Calculated properties

We ran r2SCAN meta-GGA on MgNi5 in Cmmm and found that its unit cell volume is 135.9 Å³ and its number of atoms in the cell is 12.

When La5Nb2O12 in C2/m is calculated with r2SCAN meta-GGA, the unit cell volume is 594.3 Å³ and the number of atoms in the cell is 38.

We ran optB86b-vdW on beta-triniobium octabromide and found that its unit cell volume (hexagonal axes) is 1684 Å³ and its number of atoms in the cell is 66.

When Al2 C1 In2 in P-3m1 is calculated with r2SCAN meta-GGA, the unit cell volume (5 atoms) is 88.60 Å³.